{"formula": "Ti2MnSi6", "sg": "C222", "xc": "r²SCAN", "unit cell volume (18 atoms) [Å³]": 239.4}
{"formula": "tantalum niobium titanium sulfide (Ta2NbTiS8)", "sg": "No. 25", "xc": "rVV10", "unit cell volume (Z = 1) [Å³]": 241.5}
{"formula": "Co2HfV2", "sg": "I4/mmm", "xc": "PET-OMat-S (machine-learned potential)", "unit cell volume [Å³]": 146.2, "number of atoms in the cell": 10}
{"formula": "aluminum arsenide (AlAs)", "xc": "PBE+D3(BJ)", "unit cell volume (8 atoms) [Å³]": 182.3}
{"formula": "Be2PoTe", "sg": "No. 160", "xc": "r2SCAN+rVV10", "unit cell volume (hexagonal axes, Z = 3) [Å³]": 283.9}
{"formula": "intermetallic VPtNi", "sg": "No. 15", "xc": "PET-OMat-S (machine-learned potential)", "unit cell volume (12 atoms) [Å³]": 157.3}
{"formula": "beta-InGaO3", "xc": "SevenNet-0+D3(BJ) (machine-learned potential)", "unit cell volume [Å³]": 252.0, "number of formula units Z": 4}
{"formula": "ordered ReSTe0.75Se0.25", "sg": "No. 160", "xc": "GGA-PBEsol", "unit cell volume (hexagonal axes) [Å³]": 733.4, "number of atoms in the cell": 36}
{"formula": "IrRu7", "sg": "Fm-3m", "xc": "GGA-PBEsol", "unit cell volume (32 atoms) [Å³]": 430.4}
{"formula": "platinum silicide (Pt4Si)", "sg": "No. 65", "xc": "r²SCAN", "unit cell volume (30 atoms) [Å³]": 461.4}
{"formula": "copper vanadium oxide (Cu5V2O9)", "sg": "No. 187", "xc": "r2SCAN+U", "unit cell volume (Z = 1) [Å³]": 291.7}
{"formula": "intermetallic MgCo6Ga6", "sg": "No. 191", "xc": "PET-OMat-S (machine-learned potential)", "unit cell volume (13 atoms) [Å³]": 174.7}
{"formula": "Ga5V5O20·H2O", "sg": "No. 1", "xc": "r²SCAN", "unit cell volume [Å³]": 560.7, "number of atoms in the cell": 33, "volume per atom [Å³]": 16.99}
{"formula": "Pb4S3Se", "sg": "No. 166", "xc": "MACE-MPA-0 (machine-learned potential)", "unit cell volume (hexagonal axes) [Å³]": 671.8, "number of formula units Z": 3}
{"formula": "cesium bismuth bromide (Cs3Bi2Br9)", "sg": "No. 164", "xc": "revTPSS", "unit cell volume [Å³]": 574.1, "number of formula units Z": 1}
{"formula": "GaLaO2S", "sg": "No. 99", "xc": "rVV10", "unit cell volume (Z = 1) [Å³]": 87.38, "volume per atom [Å³]": 17.48}
{"formula": "AlTlPAs", "sg": "No. 156", "xc": "GGA-PBEsol", "unit cell volume (Z = 1) [Å³]": 99.29}
{"formula": "SnGeN2", "sg": "No. 46", "xc": "GGA-PBEsol", "unit cell volume [Å³]": 221.1, "number of formula units Z": 4}
{"formula": "Y3Au4Ga4", "sg": "Immm", "xc": "r²SCAN", "unit cell volume (22 atoms) [Å³]": 446.8, "volume per atom [Å³]": 20.31}
{"formula": "Ge3Sn", "sg": "No. 115", "xc": "PET-OMAD-S (machine-learned potential)", "unit cell volume [Å³]": 102.5, "number of formula units Z": 1}
{"formula": "calcium copper oxide (CaCuO2)", "sg": "No. 65", "xc": "r2SCAN+U", "unit cell volume [Å³]": 188.0, "number of atoms in the cell": 16, "volume per atom [Å³]": 11.75}
{"formula": "Hf4Ti2Si3Ge", "sg": "Amm2", "xc": "HISS", "unit cell volume [Å³]": 342.9, "number of formula units Z": 2, "volume per atom [Å³]": 17.14}
{"formula": "CaNiF5", "sg": "C2/c", "xc": "PBE+U", "unit cell volume (Z = 4) [Å³]": 401.5}
{"formula": "intermetallic Ti6Cr7", "sg": "No. 166", "xc": "MACE-MPA-0 (machine-learned potential)", "unit cell volume (hexagonal axes, Z = 3) [Å³]": 550.6}